Hg2SeTe4Zn3 (R3m); Stillinger-Weber (force field); cell volume V (hexagonal axes, 30 atoms): 879.9 Å³
NaLiZnSe2 (sodium lithium zinc selenide) (C2/m); PBEsol; cell volume V (20 atoms): 435.2 Å³; volume per atom: 21.76 Å³
KAuCl2 (R-3m); PBEsol; cell volume V (hexagonal axes, Z = 3): 452.0 Å³
thallium aluminum molybdate (TlAlMo2O8) (P-3m1); PET-MAD-S 1.6 (machine-learned potential); cell volume V (Z = 1): 197.3 Å³
Ge3Hf4SiTi2 (Amm2); MACE-MPA-0 (machine-learned potential); cell volume V: 354.4 Å³; number of atoms in the cell: 20
PSbTi2 (P63/mmc); r2SCAN; cell volume V: 144.2 Å³; number of atoms in the cell: 8
Ag7P3PbS12 (P21/c); r²SCAN0 (remark: it relaxed far from the starting structure); cell volume V: 2044 Å³; number of formula units Z: 4
Th-Pt-Al compound ThPtAl (P-62m); r2SCAN; cell volume V (Z = 3): 192.1 Å³
CSi7 (C2/m); GFN1-xTB (tight binding); cell volume V (16 atoms): 341.2 Å³
Tl3NbSe4 (thallium niobium selenide) (I-43m); r²SCAN+rVV10; cell volume V: 485.3 Å³; number of formula units Z: 2
NaMn2SbPo (I41md); r2SCAN; cell volume V (Z = 4): 572.8 Å³
AgZnAlSe3 (P1); r²SCAN+D3(BJ)-ATM; cell volume V (6 atoms): 142.3 Å³
LiRhTiO4 (Imma); r2SCAN; cell volume V: 296.0 Å³; number of atoms in the cell: 28
HfTiS4 (P21/m); PBEsol; cell volume V: 217.8 Å³; number of atoms in the cell: 12
chlorothiodithiazyl chloride (N2S3Cl2) (P21); r²SCAN+D4; cell volume V: 299.5 Å³; number of atoms in the cell: 14; volume per atom: 21.39 Å³
HfS3 (P21/m); r²SCAN+D3(BJ); cell volume V (8 atoms): 163.1 Å³